Simulation summary

TaNb₂C₃ (P6₃/mmc, No. 194) / DFT-r2SCAN / volume of the conventional unit cell 136.6 Å³ / number of atoms in the cell 12
RbMgAs (P4/nmm, No. 129) / HSEsol / volume of the unit cell 167.8 Å³ / number of formula units Z 2 / volume per atom 27.96 Å³
Y(IO3)2Cl (R-3m) / r2SCANh / volume of the conventional unit cell (hexagonal axes) 579.9 Å³ / number of atoms in the cell 30
ZrTiNbN3 (Imm2) / DFT-HSE06 / unit cell volume (12 atoms) 127.3 Å³
BaSnS2 (Pm) / r2SCAN+rVV10 / unit cell volume 111.4 Å³ / number of atoms in the cell 4
CaMgZn (I4mm) / DFT (LDA) / volume of the conventional unit cell (Z = 2) 133.7 Å³ / volume per atom 22.29 Å³
AuCu3-type YIn₃ (Pm3̄m, No. 221) / DFT-r2SCAN / unit cell volume (Z = 1) 98.28 Å³ / volume per atom 24.57 Å³
AgCuIn (I4mm) / DFT-PBEsol / unit-cell volume (6 atoms) 98.82 Å³
AgCl (P6₃/mmc, No. 194) / DFT-r2SCAN / volume of the conventional unit cell (Z = 2) 101.2 Å³ / volume per atom 25.30 Å³
Li₂NbPO₆ (R3, No. 146) / MACE-MPA-0 (machine-learned potential) / cell volume (hexagonal axes) 303.3 Å³ / number of atoms in the cell 30
Pd₄InGaAl₄ (C2/m, No. 12) / DFT-r2SCAN / unit cell volume 334.4 Å³ / number of atoms in the cell 20 / volume per atom 16.72 Å³
Cu5P2 (Ibam) / r2SCAN+D3(BJ)-ATM / cell volume V (Z = 4) 341.9 Å³
Cs₃TeF (Pm3̄m, No. 221) / SevenNet-0+D3(BJ) (machine-learned potential) / volume of the conventional unit cell (5 atoms) 196.5 Å³
K₃LuF₆ (Fm3̄m, No. 225) / DFT-r2SCAN / conventional cell volume (40 atoms) 774.0 Å³
NaCaCdInBr₆ (R3, No. 146) / MACE-MPA-0 (machine-learned potential) / volume of the unit cell (hexagonal axes, Z = 3) 1001 Å³
V₄InSiC₂ (P6̄m2, No. 187) / DFT-PBEsol / volume of the unit cell (Z = 1) 95.95 Å³ / volume per atom 11.99 Å³
Mg₄CdSe₅ (P3m1, No. 156) / DFT-r2SCAN / conventional cell volume (20 atoms) 536.2 Å³ / volume per atom 26.81 Å³
TaWS₃Se (C2/m, No. 12) / r2SCAN+rVV10 / conventional cell volume (24 atoms) 469.1 Å³
V₆CoIr (Pm3̄, No. 200) / DFT-r2SCAN / cell volume (8 atoms) 103.5 Å³
Y4HfZr3O14 (R-3m) / DFT-r2SCAN / unit cell volume (hexagonal axes) 863.8 Å³ / number of atoms in the cell 66
KAg₂PTe₄ (I4̄2m, No. 121) / DFT-HSE06 / volume of the unit cell (Z = 2) 525.8 Å³ / volume per atom 32.86 Å³
CoAl₃ (P6₃/mmc, No. 194) / MEAM (force field) / unit cell volume (Z = 2) 116.0 Å³
MgNi₃Ag₂ (P3̄m1, No. 164) / DFT-PBEsol / unit cell volume 80.28 Å³ / number of formula units Z 1
Y₂Co₂O₅ (P4₂/m, No. 84) / DFT-PBEsol / unit cell volume 201.7 Å³ / number of atoms in the cell 18
Hf₂GeN₄ (I4̄2d, No. 122) / r2SCAN+D3(BJ)-ATM+SOC / unit cell volume (Z = 4) 353.8 Å³
Lu₃IrO₆ (R3̄, No. 148) / DFT-r2SCAN / volume of the conventional unit cell (hexagonal axes) 796.0 Å³ / number of atoms in the cell 60
Ti₃WSi₈ (Amm2, No. 38) / DFT-r2SCAN / unit cell volume (24 atoms) 346.1 Å³
RbPBr₆ (C2/m, No. 12) / HSE12 / cell volume 597.3 Å³ / number of atoms in the cell 16
TiCo₅Al₄ (P4/mmm, No. 123) / DFT-PBEsol / volume of the conventional unit cell (10 atoms) 116.4 Å³
K2NaIBr2 (Immm) / DFT-r2SCAN / unit-cell volume (Z = 2) 422.7 Å³
La₃Y₄S₈ (C2/m, No. 12) / DFT-r2SCAN / unit cell volume 738.9 Å³ / number of formula units Z 2 / volume per atom 24.63 Å³
BaSrCu3O5 (Amm2) / DFT-PBEsol / unit-cell volume 276.3 Å³ / number of formula units Z 2